Simulation summary

Task: estimate the r²SCAN result for YCu3S3 (R-3).
Answer: crystallographic density Dx 5.10 g/cm3, energy above the lowest-energy combination of other phases -3 meV per atom and cohesive energy 4.53 eV/atom
When YCu3S3 (trigonal, P-3) is measured, the density is 4.9 g/cm³ (X-ray).

Q: What does r²SCAN+D3(BJ) give for ZrN₂O₆F₂ (P-3m1)?
A: The crystallographic density Dx is 3.268 g/cm3, the mean distance to the closest neighbouring atom is 1.415 Å, the unit-cell parameter a is 5.102 Å and the average of the 4 shortest interatomic distances from the N site is 1.363 Å.

Task: estimate the r²SCAN result for InPd₅Mn₂ (Pbam).
Answer: crystallographic density Dx 10.14 g/cm3, energy above the lowest-energy combination of other phases 1 meV per atom, cohesive energy 4.20 eV/atom and DOS(EF) 0.22 per eV per atom

Task: estimate the r²SCAN+rVV10 result for HgZnTe2 (I-42d).
Answer: crystallographic density Dx 6.94 g/cm3, energy above the lowest-energy combination of other phases 3 meV per atom and cohesive energy 2.20 eV/atom

Q: What does HSE06 give for SrZnTeO5 (C2/c)?
A: The crystallographic density Dx is 5.468 g/cm3, the mean distance to the closest neighbouring atom is 1.990 Å, the unit-cell parameter a is 6.873 Å, the lattice constant b is 9.398 Å, the c is 7.452 Å and the β (conventional cell) is 114.5 degrees.

Q: What does r²SCAN give for TcLi₄₇O₂₄ (Pm)?
A: The crystallographic density Dx is 2.36 g/cm3, the energy above the lowest-energy combination of other phases is 157 meV per atom and the cohesive energy is 3.87 eV/atom.

Q: What does r²SCAN give for Al₂GaMnTi₄ (Pmmm)?
A: The crystallographic density Dx is 4.80 g/cm3, the energy above the lowest-energy combination of other phases is 53 meV per atom, the cohesive energy is 4.38 eV/atom and the DOS(EF) is 0.62 per eV per atom.

Q: What does r²SCAN+rVV10 give for a-Ge₁₉Si₃₀Te₁₄S₃₇ (remark: a learned potential made the glass)?
A: The mass density ρm is 3.20 g/cm3.